Within r2SCAN+rVV10, monoclinic CsCl4 (P2_1/c, No. 14) is found to have a bulk over shear modulus of 2.39, a longitudinal sound speed of 2.55 km/s, a transverse sound speed of 1.32 km/s, a mean sound speed of 1.48 km/s, a Debye temperature of 141 K and a minimum lattice thermal conductivity of 0.29 W/(m K).
CaPdCu4 (F-43m) was studied in OFR2, where its formation energy equals -0.2 eV per atom.
Within r2SCAN meta-GGA, 99Ru Mössbauer spectroscopy of cubic RuMoTaTi (F-43m, No. 216) is found to have an isomer shift against Ru metal (Ru) of 0.07 mm/s and a quadrupole coupling (Ru) of 0.00 mm/s.
Within r2SCAN+rVV10, triclinic C12H10CoN8 (P-1, No. 2) is found to have a calculated layer band gap of 1.33 eV and a calculated layer least direct gap of 1.33 eV.
tetragonal AuAgNb (P4/nmm, No. 129) was studied in r2SCAN meta-GGA, where its density equals 12.6 g/cm³.
Within r2SCAN with HSE06 band edges, an oxygen-site vacancy (V_O) in trigonal Nb6Mg3O11 (P-3m1, No. 164) (site 2d at 1/3 2/3 0.81, in the growth that favours it most) is found to have a formation energy with Fermi level at valence band top (charge 0) of 0.90 eV.
monoclinic Pt6La2P (C2/m, No. 12) was studied in r2SCAN meta-GGA, where its states at the Fermi level equals 0.32 per eV per atom.
Within r2SCAN+rVV10, a R-3m KErTe2(10-14)/Ia-3 Sc2O3(110) stack is found to have a work of separation of 0.979 J/m², a shortest distance across of 2.20 Å and an interface dipole of 1.51 eV.
Within r2SCAN + SOC, tetragonal Ga2Te3 (I4_1md, No. 109) (remark: The undoped crystal's own electrons and holes change the coefficient by 10 μV/K or more up to 10¹⁸ per cm³ at 900 K, and the second set's often at heavier doping and lower temperature too. Those values hang on the gap, and on giving electrons and holes the same relaxation time. r2SCAN usually makes a gap too narrow. HSE06 gives these bands a gap of 1.41 eV) is found to have a undoped carriers of each sign (600 K) of 2.2e+15 per cm³ and a undoped carriers of each sign (900 K) of 1.5e+17 per cm³.
hexagonal WScC2 (P6_3/mmc, No. 194) was studied in r2SCAN meta-GGA, where its unscreened plasma energy of free electrons equals 4.26 eV, its least unscreened plasma energy over polarisations equals 3.45 eV, its lowest plasmon equals 17.12 eV, its sunlight absorbed by an opaque piece equals 55 %, its daylight through a 10 nm film equals 41 % and its width of hyperbolic range equals 0.00 eV.
Within r2SCAN+rVV10, a random alloy of Hg0.371Zn0.629Te (F-43m) is found to have a formation energy of -0.4 eV per atom.
Within MACE-MPA-0 (machine-learned potential), trigonal MoNbN2 (P-3m1, No. 164) is found to have a formation energy of -0.7 eV per atom.
tetragonal In4PdMg5 (P4/mmm, No. 123) was studied in r2SCAN meta-GGA, where its interband ε2 (0.5 eV) equals 89, its interband ε2 (0.75 eV) equals 42, its interband ε2 (1 eV) equals 48, its interband ε2 (1.25 eV) equals 55, its interband ε2 (1.5 eV) equals 25 and its interband ε2 (2 eV) equals 16.
Within r2SCAN+rVV10, MoxW1−xTe2 (x = 0.75)/PtSTe bilayer is found to have a binding energy of 15.80 meV/Å², a spacing of 3.901 Å and an interface dipole of -0.053 eV.
Within r2SCAN meta-GGA, Mg5ZnSn4 (P4/mmm) is found to have a wavelength (dip in reflectance) of 510 nm and a reflectance (dip in reflectance) of 54 %.
Within r2SCAN meta-GGA, NaYMgWO6 (P21) (remark: signs depend on the cell's orientation) is found to have a piezoelectric stress coefficient (e34) of 0.55 C/m² and a piezoelectric stress coefficient (e36) of -0.02 C/m².